- Pb$_2$O(OH)I (C2/m): r2SCAN+rVV10 density 6.38 g/cm³, energy above competing phases 116 meV/atom, cohesive energy 3.64 eV/atom
- magnesium nickel silicide (MgNiSi$_2$) (Cmcm): r2SCAN density 4.18 g/cm³, energy above competing phases 61 meV/atom, cohesive energy 4.20 eV/atom, states at Fermi level 0.27 per eV per atom
- Mn-Rh-Be compound MnRhBe$_2$ (Fm-3m): r2SCAN density 6.92 g/cm³, energy above competing phases 4 meV/atom, cohesive energy 4.56 eV/atom, states at Fermi level 0.25 per eV per atom
- ordered Sn$_{0.5}$Ge$_{0.25}$Si$_{0.25}$ (I-42d): r2SCAN density 5.02 g/cm³, energy above competing phases 91 meV/atom, cohesive energy 3.68 eV/atom